DFT results

monoclinic Zr2CrTl2S6 (C2/m, no. 12) | r²SCAN | cell volume V: 539.2 Å³ | number of formula units Z: 2
Rh5Al (P4/mmm) | HSE | cell volume V (Z = 1): 80.53 Å³ | volume per atom: 13.42 Å³
monoclinic DyB3O6 (C2, no. 5) | r2SCAN+rVV10 | cell volume V: 220.2 Å³ | number of atoms in the cell: 20
orthorhombic MnTbO3 (Pnma, no. 62) | revTPSS | cell volume V (Z = 4): 226.2 Å³
L12 Zn3Nb (Pm-3m, no. 221) | GGA-PBE | cell volume V (Z = 1): 60.79 Å³
monoclinic SbI2 (C2/m, no. 12) | HSE06+D3(BJ) | cell volume V: 439.6 Å³ | number of formula units Z: 4
trigonal Zn2NCl (P3m1, no. 156) | r2SCAN+D4 | cell volume V (4 atoms): 65.40 Å³
Fe5OsAl2 (Immm) | r²SCAN | cell volume V: 199.0 Å³ | number of formula units Z: 2